Simulation summary

Crystal	Space group	Method	Result
TiV$_{2}$N	P4/nmm	OFR2	cell volume V (8 atoms) 92.16 Å³
Mg2ScZrAu2In2	P-4m2	PBEsol	unit cell volume 156.8 Å³; number of formula units Z 1
SrSnO$_{2}$	Pmmn	HSE06+D3	cell volume V (8 atoms) 159.4 Å³
MgLaAgPb$_{2}$	I$\bar{4}$m2	PET-MAD-S 1.6 (machine-learned potential)	unit cell volume (Z = 2) 267.4 Å³